formula, functional, volume of the unit cell [Å³], number of formula units Z, volume per atom [Å³]
FeSi-type GaPt, DFT-r2SCAN, 119.1, 4, 14.89